crystal  space group  method  relative contribution of polar optical phonons to hole scattering in the pure crystal at 600 K [%]  best-to-worst-axis S²σ ratio at 600 K from AMSET, at the hole concentration that maximises the best-axis S²σ  peak thermoelectric power factor (PF) for holes along the most favorable axis calculated with AMSET at 600 K [μW/(cm K²)]  σ (p = 10¹⁹ cm⁻³, 600 K, AMSET) [S/cm]  μp from AMSET at 600 K and 10¹⁹ holes/cm³ [cm2/V·s]
MgCdSi2As4  I-4, #82  AMSET without the carriers' screening of phonons (r2SCAN's bands fitted to HSE06's, with spin-orbit coupling)  92  1.1  24.5  59  37
Cu4GeO4  P42/n, #86  AMSET without the carriers' screening of phonons (r2SCAN's bands fitted to HSE06's, with spin-orbit coupling)  95  1.1  6.5  4  2